We ran r²SCAN shifted to the HSE06 gap on RbCdAlF6 (Imma) and found that its refractive index at 589 nm for light polarized along a is 1.44, its refractive index for 589 nm light polarised parallel to the b-axis is 1.44 and its refractive index for 589 nm light polarised parallel to the c-axis is 1.43.
When C9H10BrIO (P-1) is calculated with r²SCAN+rVV10 shifted to the HSE06 gap, the index of refraction at 60° to the a-axis for a wavelength of 589 nm is 1.60, the index of refraction at 36° to the a-axis for a wavelength of 589 nm is 1.94 and the principal index of refraction at λ = 589 nm with vibration direction 33° from c is 2.19.
When Cs3Sr2UO6 (C2/m) is calculated with r²SCAN+U shifted to the HSE06 gap, the refractive index along c* at a wavelength of 589 nm is 1.91, the refractive index at 589 nm for light polarized along a is 1.92 and the refractive index for 589 nm light polarised parallel to the b-axis is 1.93.
We ran r²SCAN shifted to the HSE06 gap on Na3In3SnO8 (R-3m) and found that its RI at 589 nm (polarization ⊥ c) is 1.89 and its refractive index for 589 nm light polarised parallel to the c-axis is 1.79.
When Fr2IF (P4/nmm) is calculated with r²SCAN+rVV10 shifted to the HSE06 gap, the RI at 589 nm (polarization ⊥ c) is 1.74 and the refractive index for 589 nm light polarised parallel to the c-axis is 1.73.
We ran r²SCAN shifted to the HSE06 gap on Ta2Pt3S8 (Pbam) and found that its refractive index at 589 nm for light polarized along a is 3.54, its refractive index for 589 nm light polarised parallel to the b-axis is 3.86 and its refractive index for 589 nm light polarised parallel to the c-axis is 2.95.
We ran r²SCAN+rVV10 shifted to the HSE06 gap on NH4PH2S2 (Cmme) and found that its refractive index at 589 nm for light polarized along a is 1.79, its refractive index for 589 nm light polarised parallel to the b-axis is 2.23 and its refractive index for 589 nm light polarised parallel to the c-axis is 1.93.
We ran r²SCAN shifted to the HSE06 gap on CuS3Br (Pmna) and found that its refractive index at 589 nm for light polarized along a is 2.78, its refractive index for 589 nm light polarised parallel to the b-axis is 2.29 and its refractive index for 589 nm light polarised parallel to the c-axis is 2.71.
When C6PF15 (R-3) is calculated with r²SCAN+rVV10 shifted to the HSE06 gap, the RI at 589 nm (polarization ⊥ c) is 1.51 and the refractive index for 589 nm light polarised parallel to the c-axis is 1.48.
When K2OsCl4F2 (I4/mmm) is calculated with r²SCAN+rVV10 shifted to the HSE06 gap, the RI at 589 nm (polarization ⊥ c) is 1.84 and the refractive index for 589 nm light polarised parallel to the c-axis is 1.72.
When GdMgCuAs2 (P3m1) is calculated with r²SCAN shifted to the HSE06 gap, the RI at 589 nm (polarization ⊥ c) is 4.60 and the refractive index for 589 nm light polarised parallel to the c-axis is 4.72.
We ran r²SCAN+rVV10 shifted to the HSE06 gap on Cd4MnTe4Se (I-4) and found that its RI at 589 nm (polarization ⊥ c) is 2.98 and its refractive index for 589 nm light polarised parallel to the c-axis is 3.00.
We ran r²SCAN shifted to the HSE06 gap on Ba2SrV2O8 (R-3m) and found that its RI at 589 nm (polarization ⊥ c) is 1.98 and its refractive index for 589 nm light polarised parallel to the c-axis is 2.01.
When Li4HfS4 (C2/m) is calculated with r²SCAN shifted to the HSE06 gap, the principal index of refraction at λ = 589 nm with vibration direction 15° from c is 2.29, the index of refraction at 51° to the a-axis for a wavelength of 589 nm is 2.35 and the refractive index for 589 nm light polarised parallel to the b-axis is 2.50.
We ran r²SCAN+rVV10 shifted to the HSE06 gap on MgCl2·6H2O (C2/m) and found that its refractive index for 589 nm light polarised parallel to the b-axis is 1.53, its principal index of refraction at λ = 589 nm with vibration direction 14° from c is 1.55 and its index of refraction at 17° to the a-axis for a wavelength of 589 nm is 1.56. As measured, it has a refractive index of 1.507 (bischofite, single crystal, at 589 nm, single listed index).
When Na3Ti2VSe6 (C2/m) is calculated with r²SCAN shifted to the HSE06 gap, the refractive index at 589 nm for light polarized along a is 1.47, the refractive index for 589 nm light polarised parallel to the b-axis is 1.75 and the refractive index along c* at a wavelength of 589 nm is 2.55.